DFT results

Formula; Space group; Method; Result
samsonite (Ag4MnSb2S6); -; r²SCAN; Curie-Weiss temperature θ_CW -33 K
C10H22Cl6Ga2Se2; P-1; r²SCAN+rVV10; "energy above hull (E_hull) 22 meV/atom; cohesive energy E_c 3.93 eV atom⁻¹; theoretical density 2.11 g/cm^3"
ZrSbSe; Immm; MACE-MPA-0 (machine-learned potential); lowest zone-center optical phonon frequency (negative if imaginary) 70.37 cm^-1
NaTl2BiF6; C2/c; HSE06; calculated energy gap 5.26 eV
Mo3Co2N; P4132; r²SCAN; "reflectivity (450 nm) 60 %; reflectivity (550 nm) 63 %; reflectivity (633 nm) 63 %; reflectivity (650 nm) 63 %"
FrAuPo; Pmma; r²SCAN+rVV10; "Au 5d orbital occupancy per atom 9.7; centre of gravity of the occupied Au 5d states with respect to the top of the valence band -3.59 eV; Po 6p orbital occupancy per atom 4.7; centre of gravity of the occupied Po 6p states with respect to the top of the valence band -1.79 eV"
NiHfF6; R-3; r²SCAN+U; "Pugh's ratio B/G 0.56; longitudinal wave velocity 3.13 km s⁻¹; transverse speed of sound 2.27 km s⁻¹; average sound speed v_avg 2.46 km s⁻¹; Debye temperature (Θ_D) 302 K; minimum lattice thermal conductivity 0.73 W/m-K"
K2U3O8(IO3)4; P-1; r²SCAN shifted to the HSE06 gap + spin-orbit coupling; "direct absorption edge (α = 1 μm⁻¹) 3.70 eV; calculated excess of the optical onset over the energy gap 0.09 eV; direct absorption edge (α = 10 μm⁻¹) 4.35 eV; direct-transition absorption coefficient α(589 nm) 0.00 per μm; ideal PCE at 0.5 μm absorber thickness (direct transitions only) 0.4 %"